First-principles data

Within r2SCAN+rVV10, CaU2O2Cl10 [P-1, no. 2] is found to have a conventional cell volume (15 atoms) of 394.6 Å³.
Within Stillinger-Weber (force field), ordered Cd0.25Zn0.75Se0.25Te0.75 [Pmm2, no. 25] is found to have a unit cell volume of 225.4 Å³ and a number of atoms in the cell of 8.